C8H8Cu3Na2O16 [No. 2] by r2SCAN+rVV10 → electron effective mass at 24° from [111] 26 m_0
ZnMgSeS [No. 156] by r2SCAN → electron eff. mass (ab plane) 0.17 m_0, electron effective mass along the c axis 0.24 m_0
lanthanum silver tin sulfide La3AgSnS7 [No. 173] by r2SCAN → electron eff. mass (ab plane) 2.4 m_0, electron effective mass along the c axis 0.77 m_0
iron indium vanadium fluoride FeInVF6 [No. 5] by r2SCAN+U → electron effective mass at 17° from [101] 34 m_0
NpRb2I4Cl2 [No. 12] by r2SCAN+rVV10 → electron effective mass along [100] 8.5 m_0, m_e* along b 17 m_0
zinc chromium oxide ZnCrO3 [No. 15] by r2SCAN+U → m_e* along b 4.7 m_0, m_e* (2° from [001]) 5.4 m_0, effective mass of conduction electrons along a direction inclined 2° to the reciprocal lattice vector a* 15 m_0
potassium gallium thorium chloride KGaThCl6 [No. 163] by r2SCAN+rVV10 → electron eff. mass (ab plane) 16 m_0, electron effective mass along the c axis 6.1 m_0
francium sodium niobium sulfide FrNa2NbS4 [No. 121] by r2SCAN+rVV10 → electron eff. mass (ab plane) 1.3 m_0, electron effective mass along the c axis 0.97 m_0
barium gallium fluoride Ba5Ga6F2 [No. 165] by r2SCAN → electron eff. mass (ab plane) 2.4 m_0, electron effective mass along the c axis 0.74 m_0
ZnCaOSe [No. 186] by r2SCAN → electron eff. mass (ab plane) 0.22 m_0, electron effective mass along the c axis 0.29 m_0
copper aluminum hafnium sulfide CuAlHfS4 [No. 74] by r2SCAN → electron effective mass along [100] 0.16 m_0, m_e* along b 0.41 m_0, electron effective mass along the c axis 0.44 m_0
C15H15BrO3 [P21] by r2SCAN+rVV10 → m_e* along b 3.8 m_0, electron effective mass along [100] 19 m_0
actinium plutonium hydride Ac2PuH8 [No. 71] by r2SCAN → electron effective mass along [100] 3.1 m_0, m_e* along b 3.5 m_0, electron effective mass along the c axis 4.5 m_0
C14H10FNO2 [P-1] by r2SCAN+rVV10 → electron effective mass at 3° from [110] 0.99 m_0, electron effective mass at 11° from [1−10] 3.5 m_0
potassium nickel bromide KNiBr3 [No. 194] by r2SCAN+U+rVV10 → electron eff. mass (ab plane) 4.0 m_0, electron effective mass along the c axis 20 m_0
MgCaB2O5 [No. 14] by r2SCAN → m_e* along b 0.48 m_0, m_e* (5° from [001]) 0.51 m_0, effective mass of conduction electrons along a direction inclined 5° to the reciprocal lattice vector a* 0.61 m_0
rubidium silver neptunium bromide Rb3Ag2NpBr9 [No. 164] by r2SCAN+rVV10 → electron eff. mass (ab plane) 4.8 m_0, electron effective mass along the c axis 37 m_0
NaLiZn2F8 [C2/m] by r2SCAN → electron effective mass at 8° from [101] 5.7 m_0, m_e* along b 6.7 m_0, electron effective mass at 3° from [10−1] 46 m_0
sodium protactinium iodide NaPaI4 [No. 12] by r2SCAN+rVV10 → m_e* along b 1.2 m_0, electron effective mass in a direction tilted 12 degrees from the perpendicular to the ab plane 6.3 m_0, electron effective mass at 12° from the a axis 11 m_0
Se2O3F2 [No. 2] by r2SCAN+rVV10 → electron effective mass in a direction tilted 17 degrees from the perpendicular to the ab plane 1.6 m_0, electron effective mass at 19° from [110] 3.9 m_0, electron effective mass at 23° from [1−10] 8.4 m_0
cesium calcium chloride CsCa2Cl5 [No. 71] by r2SCAN+rVV10 → electron effective mass along [100] 0.56 m_0, electron effective mass along the c axis 0.91 m_0, m_e* along b 1.1 m_0
CoP2 [P21/c] by r2SCAN → effective mass of conduction electrons along a direction inclined 32° to the reciprocal lattice vector a* 0.58 m_0, m_e* (32° from [001]) 1.8 m_0, m_e* along b 3.0 m_0
cesium neptunium oxide Cs2Np2O7 [No. 12] by r2SCAN → electron effective mass along [100] 1.9 m_0, m_e* along b 3.8 m_0
strontium gadolinium osmium oxide Sr2GdOsO6 [No. 14] by r2SCAN → electron effective mass in a direction tilted 2 degrees from the perpendicular to the ab plane 0.56 m_0, m_e* along b 1.1 m_0, electron effective mass at 2° from the a axis 1.1 m_0
Cu3P4O14 [No. 2] by r2SCAN → effective mass of conduction electrons along a direction inclined 25° to the reciprocal lattice vector a* 3.6 m_0, electron effective mass at 12° from [111] 6.0 m_0, m_e* at 17° from the (010) plane normal 20 m_0
BaXe5F22As2 [No. 69] by r2SCAN → electron effective mass along the c axis 1.4 m_0, m_e* along b 1.4 m_0, electron effective mass along [100] 3.0 m_0
SmSI [No. 166] by r2SCAN+rVV10 → electron eff. mass (ab plane) 1.0 m_0, electron effective mass along the c axis 9.1 m_0
lead mercury chromium oxide Pb2HgCrO6 [No. 2] by r2SCAN+rVV10 → effective mass of electrons at an angle of 9° to the crystallographic b axis 1.6 m_0, effective mass of conduction electrons along a direction inclined 19° to the reciprocal lattice vector a* 7.5 m_0, m_e* (17° from [001]) 10 m_0
NaLiCO3 [P-6] by r2SCAN → electron eff. mass (ab plane) 0.78 m_0, electron effective mass along the c axis 0.53 m_0
actinium manganese neptunium oxide Ac2MnNpO8 [No. 2] by r2SCAN → electron effective mass along [100] 9.5 m_0
lithium manganese chromium fluoride LiMnCrF6 [No. 163] by r2SCAN+U → electron eff. mass (ab plane) 23 m_0, electron effective mass along the c axis 19 m_0
lithium samarium sulfide LiSmS2 [No. 166] by r2SCAN → electron eff. mass (ab plane) 0.45 m_0, electron effective mass along the c axis 0.53 m_0